DFT results

Task: estimate the HSE06 + SOC result for holes in tetragonal BaSrTi$_{2}$O$_{6}$ (I4mm, tetragonal).
Answer: largest ratio of power factor to scattering time at room temperature 13 ×10¹⁰ W/(m K² s), largest ratio of power factor to scattering time at 600 K 39 ×10¹⁰ W/(m K² s) and largest ratio of power factor to scattering time at 900 K 67 ×10¹⁰ W/(m K² s)

Q: What does r2SCAN + SOC give for electrons in epsilon-TaN (P$\bar{6}$2m, hexagonal) (remark: The undoped crystal's own electrons and holes change the coefficient by 10 μV/K or more up to 10²⁰ per cm³ at 300 K, up to 10²¹ at 600 K and up to 10²¹ at 900 K, and the second set's often at heavier doping and lower temperature too. Those values hang on the overlap, and on giving electrons and holes the same relaxation time. r2SCAN can close a real gap. HSE06 gives these bands no gap)?
A: The largest ratio of power factor to scattering time at room temperature is 0.061 ×10¹⁰ W/(m K² s), the largest ratio of power factor to scattering time at 600 K is 0.39 ×10¹⁰ W/(m K² s) and the largest ratio of power factor to scattering time at 900 K is 1.1 ×10¹⁰ W/(m K² s).

Task: estimate the HSE06 + SOC result for electrons in monoclinic CsCO$_{2}$N$_{5}$ (C2/c, monoclinic) (remark: The electrons are so heavy that they may hop rather than move in bands, which the calculation assumes).
Answer: largest ratio of power factor to scattering time at room temperature 3.0 ×10¹⁰ W/(m K² s), largest ratio of power factor to scattering time at 600 K 4.7 ×10¹⁰ W/(m K² s) and largest ratio of power factor to scattering time at 900 K 4.8 ×10¹⁰ W/(m K² s)

Q: What does HSE06 + SOC give for holes in monoclinic Be$_{2}$Si$_{2}$AsP$_{3}$ (C2, monoclinic)?
A: The largest ratio of power factor to scattering time at room temperature is 14 ×10¹⁰ W/(m K² s), the largest ratio of power factor to scattering time at 600 K is 45 ×10¹⁰ W/(m K² s) and the largest ratio of power factor to scattering time at 900 K is 81 ×10¹⁰ W/(m K² s).

Task: estimate the HSE06 + SOC result for holes in trigonal Bi$_{2}$Ge$_{2}$S$_{5}$ (P$\bar{3}$m1, trigonal).
Answer: largest ratio of power factor to scattering time at room temperature 20 ×10¹⁰ W/(m K² s) and largest ratio of power factor to scattering time at 600 K 41 ×10¹⁰ W/(m K² s)

Q: What does r2SCAN + SOC give for electrons in smirnite (Bi$_{2}$O$_{2}$(TeO$_{3}$))?
A: The largest ratio of power factor to scattering time at room temperature is 4.4 ×10¹⁰ W/(m K² s), the largest ratio of power factor to scattering time at 600 K is 9.3 ×10¹⁰ W/(m K² s) and the largest ratio of power factor to scattering time at 900 K is 13 ×10¹⁰ W/(m K² s).

Task: estimate the r2SCAN + SOC result for electrons in hexagonal WSe$_{2}$ (P$\bar{6}$m2, hexagonal) (remark: The undoped crystal's own electrons and holes change the coefficient by 10 μV/K or more up to 10¹⁸ per cm³ at 900 K, and the second set's often at heavier doping and lower temperature too. Those values hang on the gap, and on giving electrons and holes the same relaxation time. r2SCAN usually makes a gap too narrow. HSE06 gives these bands a gap of 1.42 eV).
Answer: maximum PF/τ at room temperature with a Seebeck coefficient of at least 100 μV/K in magnitude 15 ×10¹⁰ W/(m K² s)

Q: What does r2SCAN + SOC give for holes in rhombohedral YInS$_{2}$ (R3m, rhombohedral)?
A: The largest ratio of power factor to scattering time at room temperature is 2.9 ×10¹⁰ W/(m K² s), the largest ratio of power factor to scattering time at 600 K is 7.7 ×10¹⁰ W/(m K² s) and the largest ratio of power factor to scattering time at 900 K is 14 ×10¹⁰ W/(m K² s).

Q: What does r2SCAN + SOC give for holes in monoclinic Cu$_{2}$CdSnSe$_{2}$S$_{2}$ (C2, monoclinic) (remark: The undoped crystal's own electrons and holes change the coefficient by 10 μV/K or more up to 10¹⁹ per cm³ at 300 K, up to 10²⁰ at 600 K and up to 10²⁰ at 900 K, and the second set's often at heavier doping and lower temperature too. Those values, of which some even have their sign reversed, hang on the gap, and on giving electrons and holes the same relaxation time. r2SCAN usually makes a gap too narrow. HSE06 gives these bands a gap of 0.83 eV)?
A: The largest ratio of power factor to scattering time at room temperature is 16 ×10¹⁰ W/(m K² s), the largest ratio of power factor to scattering time at 600 K is 42 ×10¹⁰ W/(m K² s) and the largest ratio of power factor to scattering time at 900 K is 66 ×10¹⁰ W/(m K² s).

Q: What does r2SCAN + SOC give for electrons in Ag2HgGeTeS3 (Cm) (remark: The undoped crystal's own electrons and holes change the coefficient by 10 μV/K or more up to 10¹⁸ per cm³ at 600 K and up to 10¹⁹ at 900 K, and the second set's often at heavier doping and lower temperature too. Those values hang on the gap, and on giving electrons and holes the same relaxation time. r2SCAN usually makes a gap too narrow. HSE06 gives these bands a gap of 0.80 eV)?
A: The largest ratio of power factor to scattering time at room temperature is 1.3 ×10¹⁰ W/(m K² s), the largest ratio of power factor to scattering time at 600 K is 5.9 ×10¹⁰ W/(m K² s) and the largest ratio of power factor to scattering time at 900 K is 15 ×10¹⁰ W/(m K² s).

Q: What does r2SCAN + SOC give for holes in tetragonal Ag$_{2}$SO$_{4}$ (I$\bar{4}$2m, tetragonal)?
A: The largest ratio of power factor to scattering time at room temperature is 4.8 ×10¹⁰ W/(m K² s), the largest ratio of power factor to scattering time at 600 K is 13 ×10¹⁰ W/(m K² s) and the largest ratio of power factor to scattering time at 900 K is 22 ×10¹⁰ W/(m K² s).

Q: What does r2SCAN + SOC give for holes in triclinic C$_{3}$H$_{12}$NNaO$_{8}$P$_{2}$ (P$\bar{1}$, triclinic) (remark: The holes are so heavy that they may hop rather than move in bands, which the calculation assumes)?
A: The largest ratio of power factor to scattering time at room temperature is 2.5 ×10¹⁰ W/(m K² s), the largest ratio of power factor to scattering time at 600 K is 1.8 ×10¹⁰ W/(m K² s) and the largest ratio of power factor to scattering time at 900 K is 1.4 ×10¹⁰ W/(m K² s).

Q: What does r2SCAN + SOC give for holes in In4SiS4 (Cc) (remark: The undoped crystal's own electrons and holes change the coefficient by 10 μV/K or more up to 10¹⁸ per cm³ at 900 K, and the second set's often at heavier doping and lower temperature too. Those values hang on the gap, and on giving electrons and holes the same relaxation time. r2SCAN usually makes a gap too narrow. HSE06 gives these bands a gap of 1.18 eV)?
A: The largest ratio of power factor to scattering time at room temperature is 11 ×10¹⁰ W/(m K² s), the largest ratio of power factor to scattering time at 600 K is 20 ×10¹⁰ W/(m K² s) and the largest ratio of power factor to scattering time at 900 K is 27 ×10¹⁰ W/(m K² s).

Task: estimate the r2SCAN + SOC result for electrons in orthorhombic Rb$_{2}$LiVO$_{4}$ (Cmc2$_{1}$, orthorhombic) (remark: The electrons are so heavy that they may hop rather than move in bands, which the calculation assumes).
Answer: largest ratio of power factor to scattering time at room temperature 7.3 ×10¹⁰ W/(m K² s), largest ratio of power factor to scattering time at 600 K 7.3 ×10¹⁰ W/(m K² s) and largest ratio of power factor to scattering time at 900 K 6.1 ×10¹⁰ W/(m K² s)

Q: What does r2SCAN + SOC give for holes in tetragonal Ba$_{2}$TeF$_{2}$ (I4/mmm, tetragonal)?
A: The maximum PF/τ at room temperature with a Seebeck coefficient of at least 100 μV/K in magnitude is 8.0 ×10¹⁰ W/(m K² s).

Task: estimate the r2SCAN + SOC result for holes in Ba2BiTaO6 (C2/m).
Answer: largest ratio of power factor to scattering time at room temperature 10 ×10¹⁰ W/(m K² s), largest ratio of power factor to scattering time at 600 K 30 ×10¹⁰ W/(m K² s) and largest ratio of power factor to scattering time at 900 K 53 ×10¹⁰ W/(m K² s)

Q: What does HSE06 + SOC give for electrons in AgAu3S2 (R-3m)?
A: The largest ratio of power factor to scattering time at room temperature is 14 ×10¹⁰ W/(m K² s), the largest ratio of power factor to scattering time at 600 K is 44 ×10¹⁰ W/(m K² s) and the largest ratio of power factor to scattering time at 900 K is 79 ×10¹⁰ W/(m K² s).

Task: estimate the HSE06 + SOC result for electrons in monoclinic LiGaW$_{2}$O$_{8}$ (P2/c, monoclinic).
Answer: largest ratio of power factor to scattering time at room temperature 8.3 ×10¹⁰ W/(m K² s), largest ratio of power factor to scattering time at 600 K 11 ×10¹⁰ W/(m K² s) and largest ratio of power factor to scattering time at 900 K 11 ×10¹⁰ W/(m K² s)

Task: estimate the HSE06 + SOC result for electrons in tetragonal Bi$_{2}$OS$_{2}$ (P4/nmm, tetragonal).
Answer: largest ratio of power factor to scattering time at room temperature 14 ×10¹⁰ W/(m K² s), largest ratio of power factor to scattering time at 600 K 27 ×10¹⁰ W/(m K² s) and largest ratio of power factor to scattering time at 900 K 40 ×10¹⁰ W/(m K² s)

Q: What does HSE06 + SOC give for holes in monoclinic ScAl$_{3}$N$_{4}$ (Cm, monoclinic)?
A: The largest ratio of power factor to scattering time at room temperature is 27 ×10¹⁰ W/(m K² s), the largest ratio of power factor to scattering time at 600 K is 37 ×10¹⁰ W/(m K² s) and the largest ratio of power factor to scattering time at 900 K is 37 ×10¹⁰ W/(m K² s).

Task: estimate the HSE06 + SOC result for electrons in ullmannite-type IrSbSe.
Answer: largest ratio of power factor to scattering time at room temperature 23 ×10¹⁰ W/(m K² s), largest ratio of power factor to scattering time at 600 K 60 ×10¹⁰ W/(m K² s) and largest ratio of power factor to scattering time at 900 K 85 ×10¹⁰ W/(m K² s)

Q: What does r2SCAN + SOC give for holes in half-Heusler YNiSb (remark: The undoped crystal's own electrons and holes change the coefficient by 10 μV/K or more up to 10¹⁹ per cm³ at 600 K and up to 10²⁰ at 900 K, and the second set's often at heavier doping and lower temperature too. Those values hang on the gap, and on giving electrons and holes the same relaxation time. HSE06 gives these bands a gap of 0.39 eV)?
A: The largest ratio of power factor to scattering time at room temperature is 8.1 ×10¹⁰ W/(m K² s), the largest ratio of power factor to scattering time at 600 K is 26 ×10¹⁰ W/(m K² s) and the largest ratio of power factor to scattering time at 900 K is 46 ×10¹⁰ W/(m K² s).

Q: What does HSE06 + SOC give for electrons in orthorhombic Ca$_{5}$Te$_{4}$S (Immm, orthorhombic)?
A: The largest ratio of power factor to scattering time at room temperature is 9.1 ×10¹⁰ W/(m K² s), the largest ratio of power factor to scattering time at 600 K is 24 ×10¹⁰ W/(m K² s) and the largest ratio of power factor to scattering time at 900 K is 45 ×10¹⁰ W/(m K² s).

Q: What does HSE06 + SOC give for electrons in cubic RbCaH$_{3}$ (Pm$\bar{3}$m, cubic)?
A: The largest ratio of power factor to scattering time at room temperature is 8.9 ×10¹⁰ W/(m K² s), the largest ratio of power factor to scattering time at 600 K is 25 ×10¹⁰ W/(m K² s) and the largest ratio of power factor to scattering time at 900 K is 44 ×10¹⁰ W/(m K² s).